* AgSbF6 (Ia-3): DFT-r2SCAN shortest Sb–F distance 1.90 Å, shortest Ag–F distance 2.47 Å
* CrO₂Cl₂ (P2₁): r2SCAN+rVV10 effective electron mass in the c direction 4.8 m_e, electron m* (∥ b) 8.0 m_e, electron effective mass perpendicular to the bc plane 46 m_e
* Ru2ZnAs2 (P-4c2), (112) surface: DFT-r2SCAN specific surface energy 1.4 J/m^2
* LiYbBi (P6₃mc): r2SCAN+rVV10 occupation n_5d per Yb atom 1.7, occupation n_4f per Yb atom 13.9, normalized first moment of the occupied Yb 4f projected density of states about EF -0.26 eV, occupation n_6s per Bi atom 1.5, normalized first moment of the occupied Bi 6s projected density of states about EF -11.43 eV, occupation n_6p per Bi atom 4.0
* FeNi₂Au (I4/mmm): DFT-r2SCAN optical absorption per unit volume of a small spherical particle in water between 400 and 700 nm 14 μm²/μm³, optical absorption per unit volume of a small spherical particle in water between 700 and 1350 nm 4.2 μm²/μm³
* zinc-blende ZnSe (F-43m), N on Se's site next to N on Se's site: DFT-r2SCAN metastable (-1/-2) charge transition level above the VBM 0.37 eV
* KPO₂F₂(100) surface (Pnma), a half-occupied layer of F termination above PO₂, F, K, a half-occupied layer of F and K, from the bulk band edges: DFT-HSE06 surface ionisation energy 9.5 eV
* RhCo₂Cu₂Al₅ (C2/m): MACE-MPA-0 (machine-learned potential) formation energy -0.4 eV/atom
* BeSnP₂ (I4̄2d), carriers: electrons: PBEsol, with HSE06's band energies acoustic-mode share of the resistance to electron transport, to the nearest 5 percent 90 %, DOS effective mass m*d of electrons with HSE06 band energies 0.88 m_e
* ZrTeS₂ (P2₁/m): r2SCAN+rVV10 second-order elastic constant C11 120 GPa, second-order elastic constant C12 26.4 GPa, second-order elastic constant C13 9.4 GPa, second-order elastic constant C22 137 GPa, second-order elastic constant C23 15.9 GPa, second-order elastic constant C33 48.3 GPa
* Fm-3m MgO(100) on P-6m2 WN(10-10): r2SCAN+rVV10 (remark: this method missed its lab check) static relative permittivity of the film normal to the interface 9.79
* Ti₃Co₂Ga₄ (C2/m): DFT-r2SCAN total magnetic moment per atom 0.0 Bohr magnetons per atom
* PbTe₂ (I4/mcm), [110], [001] shear strain component = +2.25%: SevenNet-0 (machine-learned potential) lowest ω_opt(Γ) (< 0 if imaginary) -26.33 cm⁻¹
* LaZn₅ (P6/mmm): DFT-r2SCAN vibrational contribution to the free energy at 50 K 23 meV/atom, vibrational contribution to the free energy at 100 K 17 meV/atom, vibrational contribution to the free energy at 200 K -7 meV/atom, vibrational contribution to the free energy at 298 K -42 meV/atom, vibrational contribution to the free energy at 600 K -195 meV/atom, vibrational contribution to the free energy at 1000 K -458 meV/atom
* Li₅TaO₅ (C2/c), holes: HSE06+SOC absolute Seebeck coefficient S(T = 300 K) at doping level N = 1e+18 cm⁻³ 768 uV/K, absolute Seebeck coefficient S(T = 300 K) at doping level N = 1e+19 cm⁻³ 570 uV/K, absolute Seebeck coefficient S(T = 300 K) at doping level N = 1e+20 cm⁻³ 372 uV/K, absolute Seebeck coefficient S(T = 300 K) at doping level N = 1e+21 cm⁻³ 176 uV/K
* Ta₂WCN₂ (Pm): AM05 formation energy -0.7 eV/atom
* Ca₄NF₅ (Immm), electrons: HSE06+SOC absolute Seebeck coefficient S(T = 900 K) at doping level N = 1e+18 cm⁻³ -557 uV/K, absolute Seebeck coefficient S(T = 900 K) at doping level N = 1e+19 cm⁻³ -360 uV/K, absolute Seebeck coefficient S(T = 900 K) at doping level N = 1e+20 cm⁻³ -175 uV/K
* Y₁₀C₃Bi₄ (I4/mmm): r2SCAN+rVV10 unscreened Drude plasma energy 3.24 eV, smallest principal Drude plasma energy ħω_p 1.80 eV, lowest plasmon frequency 14.77 eV, solar absorptivity of the opaque material 53 %, visible light transmittance of a 10 nm film 53 %, width of the hyperbolic region 0.00 eV
* MoRuP₂ (P6₃/mmc): DFT-r2SCAN Ru quadrupolar coupling constant CQ (absolute value) 16.1 MHz, highest-frequency Ru NQR line 4.84 MHz, Vzz(P) 0.72 ×10²¹ V/m², (Vxx − Vyy)/Vzz at the P site 0.00
* RhAg₄Zn₅ (P4/mmm): DFT-r2SCAN product of resistivity and electron mean free path along the least favourable axis 14.0 ×10⁻¹⁶ Ω m²
* Ca₂Ir₂Sn (Immm): DFT-r2SCAN absorptive part of the interband relative permittivity at 3 eV 13, absorptive part of the interband relative permittivity at 5 eV 6.0
* NaZnGaBr₄ (P2₁/m): r2SCAN+rVV10 electron effective mass at 3° from the c axis 0.41 m_e, electron m* (∥ b) 0.65 m_e, electron effective mass at 3° from the normal to the bc plane 1.4 m_e
* Y₂Pd₆Al (C2/m): r2SCAN+rVV10 elongation of the equilibrium crystal habit 1.01, flatness of the Wulff construction 1.274, proportion of the equilibrium particle surface occupied by the dominant facet type 26 %, mean specific surface energy of the Wulff polyhedron 1.64 J/m^2, nanoparticle formation energy (size 5 nm) -0.645 eV/atom, sphericity of the Wulff shape 0.94
* Na₂ZnO₂ (P2₁/c): DFT-r2SCAN K0 68 GPa